- BaCa2Si (space group No. 140): r2SCAN crystal density 2.97 g/cm^3, E_coh per atom 2.94 eV atom⁻¹, density of states at the Fermi level 0.305 per eV per atom
- Bi2O2Se (space group I4/mmm): r2SCAN+rVV10 crystal density 9.58 g/cm^3, decomposition energy (negative if stable) -70 meV atom⁻¹, E_coh per atom 3.81 eV atom⁻¹
- Na2Pb6Te7 (space group Fm-3m): r2SCAN+rVV10 crystal density 6.99 g/cm^3, E_coh per atom 3.03 eV atom⁻¹, density of states at the Fermi level 0.10 per eV per atom
- NaSnBi (space group P63mc), no spin: r2SCAN crystal density 5.81 g/cm^3, E_coh per atom 2.44 eV atom⁻¹, density of states at the Fermi level 0.09 per eV per atom
- GdMgPd2 (space group No. 225): PBE crystal density 8.29 g/cm^3, decomposition energy (negative if stable) 41 meV atom⁻¹, E_coh per atom 3.91 eV atom⁻¹, density of states at the Fermi level 0.51 per eV per atom
- KSb2 (space group C2/m): r2SCAN+rVV10 crystal density 4.16 g/cm^3, decomposition energy (negative if stable) 11 meV atom⁻¹, E_coh per atom 2.55 eV atom⁻¹
- NdNbO4 (space group No. 15): r2SCAN crystal density 6.22 g/cm^3, decomposition energy (negative if stable) -95 meV atom⁻¹
- CaPtAl (space group Pnma), no spin: r2SCAN crystal density 7.29 g/cm^3, E_coh per atom 4.82 eV atom⁻¹, density of states at the Fermi level 0.42 per eV per atom
- LiTlCl2 (space group No. 140): r2SCAN+rVV10 crystal density 5.00 g/cm^3, decomposition energy (negative if stable) 40 meV atom⁻¹, E_coh per atom 3.28 eV atom⁻¹
- Zr2Ni2Sn (space group No. 127), no spin: r2SCAN crystal density 8.14 g/cm^3, E_coh per atom 5.38 eV atom⁻¹, density of states at the Fermi level 0.46 per eV per atom
- WOBr4 (space group No. 79): r2SCAN+D4 crystal density 5.35 g/cm^3, decomposition energy (negative if stable) -29 meV atom⁻¹
- Na3SrPd (space group Cmcm): r2SCAN+rVV10 crystal density 2.62 g/cm^3, decomposition energy (negative if stable) 29 meV atom⁻¹
- LuAgTe2 (space group P2/m): r2SCAN+rVV10 crystal density 7.43 g/cm^3, E_coh per atom 4.16 eV atom⁻¹; vs expt.: LuAgTe2 (trigonal, CuScS2 type, P3m1): density 8.06 g/cm³ (X-ray)
- Y2CBi (space group P63/mmc): r2SCAN crystal density 7.26 g/cm^3, decomposition energy (negative if stable) 61 meV atom⁻¹, E_coh per atom 5.27 eV atom⁻¹, density of states at the Fermi level 0.29 per eV per atom
- hexagonal YbCu5 (space group No. 191): r2SCAN crystal density 9.39 g/cm^3, decomposition energy (negative if stable) -39 meV atom⁻¹, E_coh per atom 3.75 eV atom⁻¹, density of states at the Fermi level 0.64 per eV per atom
- Li2VCl4 (space group No. 74): r2SCAN+U+rVV10 crystal density 2.49 g/cm^3, decomposition energy (negative if stable) 6 meV atom⁻¹